PBEsol+DMFT gives Ag$_{3}$Ti$_{2}$ (P4/nmm, tetragonal) a γ$_{el}$ of 17.630 mJ/(mol K²). PBEsol+DMFT gives NV$_{2}$Zr (P4/nmm, tetragonal) a γ$_{el}$ of 10.756 mJ/(mol K²). PBEsol+DMFT predicts that NbSb$_{2}$Si$_{2}$Zr (P4mm, tetragonal) has a γ$_{el}$ of 3.942 mJ/(mol K²). PBEsol+DMFT predicts that gamma-Ti3O5 (C2/c) (-3.6% uniaxial strain along [100]) has a γ$_{el}$ of 17.656 mJ/(mol K²). PBEsol+DMFT gives Fe$_{2}$Ir$_{3}$Zn (P4/mmm, tetragonal) a γ$_{el}$ of 41.226 mJ/(mol K²). PBEsol+DMFT gives Al$_{3}$PtTiW (Amm2, orthorhombic) (-3% uniaxial strain along [010], other dimensions held) a γ$_{el}$ of 3.474 mJ/(mol K²). PBEsol+DMFT gives the (110) MnN surface (I4/m, tetragonal) (5.3 Å film) a γ$_{el}$ of 9.024 mJ/(mol K²). PBEsol+DMFT predicts that the (110) Co$_{8}$V surface (I4/mmm, tetragonal) (10.4 Å film) has a γ$_{el}$ of 125.10 mJ/(mol K²). PBEsol+DMFT gives AlCu$_{3}$Mn$_{4}$ (Immm, orthorhombic) a γ$_{el}$ of 31.200 mJ/(mol K²). PBEsol+DMFT predicts that B11 AgTi (P4/nmm, tetragonal) has a γ$_{el}$ of 1.860 mJ/(mol K²). PBEsol+DMFT predicts that Al$_{5}$Ir$_{2}$Rh$_{3}$ (P4/mmm, tetragonal) has a γ$_{el}$ of 6.14 mJ/(mol K²). PBEsol+DMFT gives PtRuW (P4/nmm, tetragonal) a γ$_{el}$ of 4.563 mJ/(mol K²).